At the r²SCAN level, Sr2PdAuN (space group P4/mmm) shows an energy above the convex hull of 55 meV per atom, a cohesive energy of 3.85 eV per atom, an electronic density of states at the Fermi level N(E_F) of 0.41 per eV per atom, an unrenormalised electronic heat capacity coefficient of 4.80 mJ/(mol K²), a density of 7.38 g/cm3 and a ΔE_f with SOC of -0.659 eV per atom. According to r²SCAN, CaMgAuZn (space group F-43m) has an energy above the convex hull of 125 meV per atom, a cohesive energy of 2.60 eV per atom, an electronic density of states at the Fermi level N(E_F) of 0.48 per eV per atom, an unrenormalised electronic heat capacity coefficient of 4.56 mJ/(mol K²), a density of 6.59 g/cm3 and a ΔE_f with SOC of -0.436 eV per atom. At the r²SCAN level, Y2Cr4Ga3C3 (space group C2/c) shows an energy above the convex hull of 0.0 meV per atom, a cohesive energy of 4.84 eV per atom, an electronic density of states at the Fermi level N(E_F) of 0.38 per eV per atom, an unrenormalised electronic heat capacity coefficient of 10.7 mJ/(mol K²) and a density of 6.43 g/cm3. According to r²SCAN, ScTiRh4Al2 (space group P4/mmm) has an energy above the convex hull of 0.0 meV per atom, a cohesive energy of 5.83 eV per atom, an electronic density of states at the Fermi level N(E_F) of 0.48 per eV per atom, an unrenormalised electronic heat capacity coefficient of 8.96 mJ/(mol K²) and a density of 8.06 g/cm3. At the PBEsol+DMFT level, tetragonal Fe2B (space group I4/mcm) shows an electronic specific heat coefficient C_el/T of 43.92 mJ/(mol K²). In experiments on it, the Sommerfeld coefficient is 10.641 mJ/(mol K²). At the r²SCAN level, Mg2IrBi (space group P4/mmm) shows an energy above the convex hull of 95 meV per atom, a cohesive energy of 3.45 eV per atom, an electronic density of states at the Fermi level N(E_F) of 0.33 per eV per atom, an unrenormalised electronic heat capacity coefficient of 3.12 mJ/(mol K²), a density of 9.08 g/cm3 and a ΔE_f with SOC of -0.216 eV per atom. At the r2SCAN+rVV10 level, Mg2CdTe3 (space group Cc) shows a heat capacity at 50 K and constant volume of 64.2 J/(mol K), a heat capacity at 100 K and constant volume of 105.0 J/(mol K), a heat capacity at 200 K and constant volume of 134.4 J/(mol K), a heat capacity at 298 K and constant volume of 142.2 J/(mol K), a heat capacity at 600 K and constant volume of 147.6 J/(mol K) and a heat capacity at 1000 K and constant volume of 148.8 J/(mol K). At the r²SCAN level, Ni2RhSe4 (space group Imma) shows an energy above the convex hull of 0.0 meV per atom, a cohesive energy of 3.98 eV per atom, an electronic density of states at the Fermi level N(E_F) of 0.48 per eV per atom, an unrenormalised electronic heat capacity coefficient of 7.91 mJ/(mol K²) and a density of 6.97 g/cm3.